Computed values

At the r2SCAN+rVV10 level, the BaHBr(001)/SrTiO3(100) interface shows an ideal work of separation of 0.31 J m-2, a smallest cross-interface atomic separation of 3.00 Å and an interface dipole barrier of 0.04 eV.
According to r2SCAN+rVV10, Ba2CdS3 (space group Pnma) (at 300 K) has a size of cubic forces relative to harmonic forces in per cent for classical thermal motion of 21, a percent 4-phonon contribution to τ⁻¹ of heat-carrying phonons of 6 and a Wigner coherence term as a percentage of total κL of 8.
According to BEEF-vdW, V3Mo2Cr4 (space group P-3m1) (at 15 GPa) has a cell volume per atom of 12.4 Å^3/atom.
According to r2SCAN+rVV10, Sr2CoIrSi2 (space group P-4m2) has a single-crystal elastic constant C11 of 147 GPa, a single-crystal elastic constant C12 of 36.8 GPa, a single-crystal elastic constant C13 of 20.4 GPa, a single-crystal elastic constant C33 of 34.1 GPa, a single-crystal elastic constant C44 of 22.7 GPa and a single-crystal elastic constant C66 of 69.4 GPa.
At the DD-RSH-CAM with spin-orbit coupling level, chalcopyrite BeSiAs2 shows a calculated bandgap of 1.59 eV.
At the PBEsol+DMFT level, Ni4Pt4Cu (space group I4/mmm) (+3% biaxial strain in the (110) plane) shows a maximum dynamically screened moment of a d shell in the paramagnetic state of 0.398 μ_B, a largest instantaneous d-electron local moment of 1.051 μ_B and a m*/m_band of 1.842.
At the HSE level, carbon at the oxygen position (C_O) in MgP2O6 (space group C2/c) (site 8f at 0.08 0.11 0.15) shows a double acceptor level (-1/-2) above Ev of 5.66 eV and a double acceptor level (-1/-2) below Ec of 2.08 eV.
According to r²SCAN, Ca2CuGa2 (space group C2/m) has a cell volume per atom of 22.0 Å^3/atom.
According to r²SCAN, ZrIrP (space group P-62m) has a net spin magnetic moment including spin–orbit interaction of 0.00 μB per formula unit.
According to r²SCAN, Ca2IrGa12 (space group P4/mmm) has an absorptive part of the interband relative permittivity at 0.5 eV of 46, an absorptive part of the interband relative permittivity at 0.75 eV of 42, an absorptive part of the interband relative permittivity at 1 eV of 34, an absorptive part of the interband relative permittivity at 1.25 eV of 27, an absorptive part of the interband relative permittivity at 1.5 eV of 29 and an absorptive part of the interband relative permittivity at 2 eV of 26.
According to r²SCAN, Ca5YZn6 (space group Cmmm) has an absorptive part of the interband relative permittivity at 3 eV of 7.3 and an absorptive part of the interband relative permittivity at 5 eV of 4.3.
At the r²SCAN level, ruarsite (RuAsS) (space group P21/c) shows a mean vibrational wavenumber of the Ru sublattice of 225 cm^-1, a mean vibrational wavenumber of the As sublattice of 209 cm^-1 and a mean vibrational wavenumber of the S sublattice of 345 cm^-1.
At the r2SCAN+rVV10 level, RbIO2Cl2 (space group Cmcm) shows a ΔHf of -0.92 eV atom⁻¹.
According to r2SCAN+rVV10, C6H6NO5P (space group Fdd2) has a ΔHf of -0.73 eV atom⁻¹.
According to r2SCAN+rVV10, Bi4HgSeS6 (space group C2/m) has an energy separation between the two highest valence bands of 0.05 eV.
According to a dielectric-dependent hybrid+SOC, BaHf0.75Ti0.25O3/Ba0.5Pb0.5Hf0.25Sn0.75O3 on Ba0.5Pb0.5Hf0.25Sn0.75O3(001) (remark: this method failed a lab check: barrier for electrons) has a conduction band lineup (Ba0.5Pb0.5Hf0.25Sn0.75O3 measured from BaHf0.75Ti0.25O3) of -0.047 eV.
At the HSE06+SOC level, Sr2Ca3P4 (space group P21/c) shows a ni at 900 K of 4.4e+16 cm⁻³.
According to r2SCAN+U, Li5Ni3Mn2O10 (space group P-1) has a splitting between the top valence band and the next same-spin band of 0.01 eV.
According to r²SCAN, TiCuAu (space group I4mm) has a ρ × λ (worst axis) of 65.9 ×10⁻¹⁶ Ω m².
According to r²SCAN, NiGe (space group P4/nmm) has a mean Ni Bader volume of 11.8 Å³ and a mean Ge Bader volume of 14.1 Å³.
At the r2SCAN+rVV10 shifted to the HSE06 gap level, Cs3AsSe4 (space group Pnma) shows a calculated optical absorption onset relative to Eg of 0.19 eV, a photon energy hν at the 10 per micron onset of direct absorption of 2.80 eV, a direct-transition absorption coefficient α(589 nm) of 0.00 per μm and an ideal PCE at 0.5 μm absorber thickness (direct transitions only) of 9.3 %.
At the HSE level, Rh2BiSbS2 (space group P21) (2 + 2 superlattice) shows a density of 8.883 g cm⁻³, a mean distance to the closest neighbouring atom of 2.467 Å, an a of 6.077 Å, a cell length b of 6.076 Å, a c-axis length of 6.082 Å and a conventional unit-cell parameter β of 90.70 degrees.
At the r2SCAN+rVV10 level, C16H8S4Se4 (space group P-1) shows a C 2p PDOS per atom integrated over occupied states of 3.1, a DOS-weighted average of E − E_VBM over occupied C 2p states of -5.56 eV, a H 1s PDOS per atom integrated over occupied states of 0.7, a DOS-weighted average of E − E_VBM over occupied H 1s states of -6.60 eV, a Se 4p PDOS per atom integrated over occupied states of 3.9 and a DOS-weighted average of E − E_VBM over occupied Se 4p states of -3.04 eV.
At the r²SCAN level, pyrite-type SiN2 (+1% uniaxial strain along [110]) shows a density of 4.223 g cm⁻³, a mean distance to the closest neighbouring atom of 1.613 Å, a d_min(Si–first shell) of 1.890 Å, a maximum first-shell Si–neighbour separation r_max of 1.906 Å and a strain averaged over the two transverse directions of -0.100 %.